DFT results

| crystal | symmetry | functional | result |
|---|---|---|---|
| Hf5Re24 | I-43m | DFT (r2SCAN) | interband imaginary permittivity ε″ at 0.5 eV 83; interband imaginary permittivity ε″ at 0.75 eV 51; interband imaginary permittivity ε″ at 1 eV 51; interband imaginary permittivity ε″ at 1.25 eV 39; interband imaginary permittivity ε″ at 1.5 eV 32; interband imaginary permittivity ε″ at 2 eV 39 |
| CsSc5S8 | C2/m | hybrid DFT (HSE06) | computed E_g (direct) 2.71 eV; computed band gap in the presence of spin-orbit coupling 2.53 eV |